{"compound": "orthorhombic ScGaS3", "space_group": "Pnma", "method": "HSE06", "theoretical direct gap E_g^dir [eV]": 3.13, "theoretical band-gap energy (incl. SOC) [eV]": 3.02}
{"compound": "monoclinic Ag2TeSe2S", "space_group": "Cc", "method": "HSE06", "theoretical direct gap E_g^dir [eV]": 1.10, "theoretical band-gap energy (incl. SOC) [eV]": 0.92, "theoretical direct band gap with SOC [eV]": 0.96}
{"compound": "beta-hafnium oxyphosphate", "method": "HSE06", "theoretical direct gap E_g^dir [eV]": 6.88}
{"compound": "cubic Pd2Cm2O7", "space_group": "Fd-3m", "method": "HSE06", "theoretical direct gap E_g^dir [eV]": 1.57}
{"compound": "tetragonal Li2LaTbO2Se2", "space_group": "P4mm", "method": "HSE06", "remark": "4f levels left out", "theoretical direct gap E_g^dir [eV]": 3.49}
{"compound": "monoclinic Cu2NiSiO5", "space_group": "C2/m", "method": "r²SCANh", "theoretical direct gap E_g^dir [eV]": 2.70, "mass density [g/cm³]": 4.86, "signed distance to the hull of all other phases (positive above) [meV/atom]": 21}
{"compound": "trigonal K3BrCl2", "space_group": "P-3m1", "method": "r²SCAN+rVV10", "theoretical direct gap E_g^dir [eV]": 5.22}
{"compound": "rhombohedral Bi2CuPaS6", "space_group": "R3", "method": "r²SCAN+rVV10", "theoretical direct gap E_g^dir [eV]": 1.53, "theoretical band-gap energy (incl. SOC) [eV]": 0.94}